DFT results

Within PBEsol, rhombohedral Hg-Sn-Bi compound HgSnBi2 (No. 166) is found to have a cell volume (hexagonal axes) of 352.5 Å³ and a number of atoms in the cell of 12.
Within LDA, Tc3NiP4 (Pm) is found to have a cell volume of 102.2 Å³ and a number of atoms in the cell of 8.
PbLaO2F (P21/m) was studied in SevenNet-0 (machine-learned potential), where its cell volume (10 atoms) equals 203.4 Å³.
rhombohedral scandium yttrium oxide (ScYO3) (No. 167) was studied in PBEsol (remark: doubtful), where its cell volume (hexagonal axes) equals 414.3 Å³, its number of formula units Z equals 6 and its volume per atom equals 13.81 Å³.
Within r2SCAN, orthorhombic lithium aluminum vanadium nitride (LiAl2VN4) (No. 31) is found to have a cell volume (Z = 2) of 171.0 Å³ and a volume per atom of 10.69 Å³.
Within r2SCAN+rVV10, cubic BeIn6As4Se4 (No. 216) is found to have a cell volume (60 atoms) of 1610 Å³ and a volume per atom of 26.83 Å³.
tetragonal AlBP2 (No. 115) was studied in PBEsol, where its cell volume (4 atoms) equals 62.73 Å³ and its volume per atom equals 15.68 Å³.
orthorhombic zirconium titanium lead oxide (ZrTiPbO2) (No. 63) was studied in LDA (remark: doubtful), where its cell volume (Z = 4) equals 294.5 Å³.